Task: estimate the r²SCAN result for CuCdFe₄O₈ (Cm).
Answer: magnetic moment 0.00 μB/atom

Q: What does r2SCAN+rVV10 give for PbSe₂ (lead diselenide) (I4/mcm)?
A: The magnetic moment is 0.00 μB/atom.

Task: estimate the r2SCAN+rVV10 result for Li2ZnGe (P63/mmc).
Answer: magnetic moment 0.00 μB/atom

Q: What does r²SCAN give for KLaVO4 (P4/nmm)?
A: The magnetic moment is 0.00 μB/atom.

Q: What does r²SCAN give for NaCu4P2 (R-3m)?
A: The magnetic moment is 0.00 μB/atom.

Task: estimate the GGA-PBE result for Sc₃Bi (Pm3̄m).
Answer: magnetic moment 0.54 μB/atom

Task: estimate the r²SCAN result for Yb₃Ag₄ (Immm).
Answer: magnetic moment 0.00 μB/atom

Task: estimate the r²SCAN result for Y₂Co₉Ni₆Cu₂ (R3̄m).
Answer: magnetic moment 0.94 μB/atom

Q: What does r²SCAN give for NdRu₂P₂ (I4/mmm) (remark: 4f moments left out)?
A: The magnetic moment is 0.00 μB/atom.

Task: estimate the r²SCAN result for CuPN₂ (I4̄2d).
Answer: magnetic moment 0.00 μB/atom

Task: estimate the r²SCAN result for Tl₆TeO₁₂ (R3̄).
Answer: magnetic moment 0.00 μB/atom

Q: What does r²SCAN give for Li₂AuH₂ (I4/mmm)?
A: The magnetic moment is 0.00 μB/atom.